Computed values

compound & space group & functional & calculated absorption threshold measured from the band-gap energy [eV] & direct-transition absorption onset at α = 10 × 10⁴ cm⁻¹ [eV] & 589 nm absorption coefficient due to k-conserving transitions [per μm] & ideal solar conversion efficiency of a 0.5 micron thick PV cell without phonon-assisted absorption [%] \\
\hline
Na$_3$MnTi$_2$S$_6$ (sodium manganese titanium sulfide) & P-1, #2 & r2SCAN shifted to the HSE06 gap & 0.21 & 1.61 & 22 & 28.1 \\